ZrMo2C2 (zirconium molybdenum carbide) in Immm; DFT-r2SCAN; cell volume (Z = 2): 134.4 Å³
Zr3VCN in Imm2; DFT (LDA); cell volume (12 atoms): 177.7 Å³
K2Na4Co2O5 (potassium sodium cobalt oxide) in P4_2/mnm; r2SCAN+rVV10; cell volume: 396.8 Å³; number of formula units Z: 2
wurtzite AlSb in P63mc; DFT-PBE; cell volume: 122.2 Å³; number of formula units Z: 2
V4Rh5As5 (vanadium rhodium arsenide) in I-4; DFT-r2SCAN; cell volume (28 atoms): 472.9 Å³
B4Ge in R-3m; MACE-MPA-0 (machine-learned potential); cell volume (hexagonal axes): 430.6 Å³; number of atoms in the cell: 45; volume per atom: 9.569 Å³
Sr2IrPtCN in F222; DFT-PBEsol; cell volume: 900.1 Å³; number of formula units Z: 8
Sc3PtSi3 in C2/m; DFT-r2SCAN; cell volume: 491.1 Å³; number of atoms in the cell: 28; volume per atom: 17.54 Å³
Mo2N (molybdenum nitride) in Pmmn; DFT-r2SCAN; cell volume (Z = 2): 71.72 Å³
Pt-Au compound PtAu4 in I4/m; DFT-r2SCAN; cell volume (10 atoms): 170.0 Å³; volume per atom: 17.00 Å³
Se in P3_121; PBE+D3(BJ); cell volume: 73.30 Å³; number of atoms in the cell: 3; volume per atom: 24.43 Å³
La3SnO2 in I4/mmm; SOGGA11; cell volume (12 atoms): 280.0 Å³
InAl3Sb3As in P3m1; MACE-MPA-0 (machine-learned potential); cell volume: 236.9 Å³; number of formula units Z: 1
Hf2Si3C5 in R3m; DFT-PBE; cell volume (hexagonal axes): 381.2 Å³; number of atoms in the cell: 30
Mg-V-Ru compound MgV2Ru3 in P-3m1; DFT-r2SCAN; cell volume (Z = 1): 81.54 Å³
In4Au8BiSb3 (indium gold bismuth antimonide) in Fmm2; DFT-PBEsol; cell volume: 1455 Å³; number of formula units Z: 4; volume per atom: 22.74 Å³
CaTi4N5 (calcium titanium nitride) in R-3m; DFT-r2SCAN; cell volume (hexagonal axes, 30 atoms): 306.3 Å³
Al-Nb-Mo compound AlNbMo4 in P-3m1; r2SCAN+rVV10; cell volume: 94.60 Å³; number of atoms in the cell: 6
K2CuCl (potassium copper chloride) in Cmcm; DFT-PBEsol; cell volume: 504.1 Å³; number of formula units Z: 4
NbHf7Si8 (niobium hafnium silicide) in Pmmm; DFT-PBEsol; cell volume: 269.0 Å³; number of atoms in the cell: 16
Pd3Si2 (palladium silicide) in R-3m; DFT-HSE06; cell volume (hexagonal axes, Z = 3): 214.7 Å³
Cu2AlBS4 in I-4; r2SCAN+rVV10; cell volume (Z = 2): 256.0 Å³; volume per atom: 16.00 Å³
Hf-Rh-Au compound HfRh2Au in P4/mmm; DFT-r2SCAN; cell volume (4 atoms): 63.16 Å³
BaSrNI in R3m; DFT-PBE; cell volume (hexagonal axes): 365.7 Å³; number of formula units Z: 3; volume per atom: 30.47 Å³